Formula & Symmetry & System & Theory & Remark & Result \\
\hline
ordered Ba$_{0.5}$Sr$_{0.5}$TiO$_{3}$ & I4mm, no. 107 & - & DFT (r2SCAN) & - & conduction band edge slope dE_c/dT at 300 K with fixed lattice parameters 0.35 meV/K; CBM ZPR (fixed lattice) -125 meV; fixed-lattice ΔE$_{CBM}$(300 K) -34 meV \\
BaAgAu$_{2}$Zn$_{2}$ & P$\bar{3}$m1, no. 164 & - & DFT (r2SCAN) & - & plasma frequency ω$_{p}$ 4.67 eV; square root of the mean-square Fermi velocity 7.86 ×10⁵ m/s; product of electrical resistivity ρ and carrier mean free path λ 19.3 ×10⁻¹⁶ Ω m²; plasma frequency along the direction where it is lowest 2.37 eV; ω$_{p}$,max 5.47 eV; figure of merit ρλ along the optimal transport axis 14.7 ×10⁻¹⁶ Ω m² \\
SrZn$_{2}$Sb$_{2}$ & P$\bar{3}$m1, no. 164 & electrons in the conduction band & r²SCAN with spin–orbit coupling & The undoped crystal's own electrons and holes change the coefficient by 10 μV/K or more up to 10¹⁹ per cm³ at 300 K, up to 10¹⁹ at 600 K and up to 10²⁰ at 900 K, and the second set's often at heavier doping and lower temperature too. Those values hang on the overlap, and on giving electrons and holes the same relaxation time. r2SCAN can close a real gap. HSE06 gives these bands a gap of 0.13 eV & 900 K Seebeck coefficient when doped to 1e+18 carriers per cubic centimeter -45 μV/K; 900 K Seebeck coefficient when doped to 1e+19 carriers per cubic centimeter -52 μV/K; 900 K Seebeck coefficient when doped to 1e+20 carriers per cubic centimeter -85 μV/K \\
La$_{2}$RhTe & R$\bar{3}$m, no. 166 & - & hybrid DFT (HSE06) & - & softest optical mode frequency at q = 0 (negative if unstable) 69.76 cm-1 \\
CaV$_{4}$O$_{9}$ & P4/n, no. 85 & - & r²SCAN+U & - & pressure dependence ∂ν$_{i}$/∂P of the highest-frequency vibration -2.1 cm-1/GPa; Grüneisen parameter of the highest-frequency mode -0.10; lowest mode Grüneisen parameter γ$_{i}$, excluding modes below 50 cm-1 -0.1; bulk modulus 50 GPa \\
indium phosphide & - & vacancy-mediated Se diffusion on the P sublattice, charge state 0 & hybrid DFT (HSE06) & - & E$_{mig}$ for 3D diffusion 2.31 eV; energy of the highest saddle point for an impurity jump 1.78 eV \\
Fe(PO$_{4}$)F & C2/c, no. 15 & - & r²SCAN+U & - & mean Fe Bader volume 7.0 Å3; mean P Bader volume 2.8 Å3; mean O Bader volume 15.3 Å3; mean F Bader volume 14.1 Å3 \\
double perovskite CaMnTi$_{2}$O$_{6}$ & P4$_{2}$mc, no. 105 & T/K = 600 & r²SCAN+U & - & frequency at which the normalised accumulated lattice thermal conductivity for 100 nm crystallites reaches 50% 78 cm-1; frequency at which the normalised accumulated lattice thermal conductivity for 100 nm crystallites reaches 90% 330 cm-1 \\
KCu$_{6}$O$_{8}$ & P4$_{2}$/nmc, no. 137 & - & DFT (r2SCAN) & - & formation energy from the elements -0.70 eV atom⁻¹ \\
LaMgPbH & P4/nmm, no. 129 & - & hybrid DFT (HSE06) & - & calculated SOC-corrected band gap 0.00 eV \\
Sc$_{3}$InSi$_{4}$O$_{14}$ & R$\bar{3}$m, no. 166 & - & DFT (r2SCAN) & - & density ρ 4.778 g/cm3; mean distance to the closest neighbouring atom 1.849 Å; a 6.619 Å; length of lattice vector c 16.11 Å; mean nearest-neighbour (NN) distance of indium for a coordination number of 2 2.048 Å; mean nearest-neighbour (NN) distance of scandium for a coordination number of 2 2.014 Å \\
ScTi$_{5}$In$_{2}$ & Amm2, no. 38 & - & DFT (r2SCAN) & - & plasma frequency ω$_{p}$ 2.15 eV; square root of the mean-square Fermi velocity 2.38 ×10⁵ m/s; product of electrical resistivity ρ and carrier mean free path λ 27.4 ×10⁻¹⁶ Ω m²; plasma frequency along the direction where it is lowest 1.94 eV; ω$_{p}$,max 2.27 eV; figure of merit ρλ along the optimal transport axis 25.2 ×10⁻¹⁶ Ω m² \\
Cs$_{6}$Fe$_{9}$O$_{16}$ & R32, no. 155 & - & r²SCAN+U & the magnetic order is undecided & largest atomic magnetic moment 3.66 Bohr magnetons; net magnetization 0.08 T; energy by which FM order is favored over the best competing order -312 meV per magnetic atom \\
SrRuRhB$_{2}$ & I$\bar{4}$m2, no. 119 & - & DFT (r2SCAN) & - & Bader partial charge averaged over Sr sites 1.43 e; Bader partial charge averaged over Ru sites -0.39 e; Bader partial charge averaged over Rh sites -0.54 e; Bader partial charge averaged over B sites -0.25 e \\
Mg$_{3}$Ir$_{2}$CuIn$_{3}$ & P$\bar{6}$2m, no. 189 & - & DFT (r2SCAN) & - & DOS(E$_{F}$) (with SOC) 0.41 per eV per atom \\
La$_{3}$Ru$_{2}$Ag & P4/mmm, no. 123 & - & DFT (r2SCAN) & - & R(450 nm) 56 %; R(550 nm) 55 %; R(633 nm) 54 %; R(650 nm) 54 % \\